Calculated properties

| Compound | Space group | Case | Theory | Remark | Result |
|---|---|---|---|---|---|
| Sr$_3$Ta$_6$Si$_4$O$_{26}$ | No. 189 | tantalum monovacancy | r2SCAN with HSE06 band edges | further charges may be stable | unpaired electron count at charge +3 2; unpaired electron count at charge +2 1; unpaired electron count at charge 0 1; unpaired electron count at charge -5 0.00 |
| WPd$_6$Ga | No. 123 | +2% equibiaxial strain in (100) | LDA | - | N(E) within ~0.2 eV of E$_F$ 0.717 states/eV per atom |
| YRu | Pm-3m | - | PBEsol | - | cell volume per atom 18.9 Å3/atom |
| SrIr4P3 | P4/mmm | - | r2SCAN | - | strontium 4d density of states at the Fermi energy per eV per strontium atom 0.16; iridium 5d density of states at the Fermi energy per eV per iridium atom 0.29; phosphorus 3p density of states at the Fermi energy per eV per phosphorus atom 0.23 |
| BiO2 | P42/mnm | - | r2SCAN | - | N(E) within ~0.2 eV of E$_F$ 0.360 states/eV per atom; E − E(C2/c) 87.95 meV/atom |
| La$_2$Ni$_4$GaSn$_3$ | No. 115 | - | r2SCAN | - | imaginary part of the interband dielectric function at 3 eV 9.1; imaginary part of the interband dielectric function at 5 eV 7.8 |
| tin selenide | No. 107 | - | r2SCAN+rVV10 shifted to the HSE06 gap | - | calculated onset–gap separation (E$_{onset}$ − E$_{gap}$) 0.01 eV; photon energy at which the direct absorption coefficient reaches 10 μm⁻¹ 0.36 eV; optical absorption coefficient for vertical transitions at a wavelength of 589 nm 82 per μm; ideal solar cell efficiency for a 0.5 μm thick absorber with direct absorption only 4.2 % |
| Y$_4$TiSi$_2$O$_9$F$_6$ | No. 63 | - | r2SCAN | - | C$_{44}$ 54.4 GPa; C$_{55}$ 33.9 GPa; C$_{66}$ 57.4 GPa |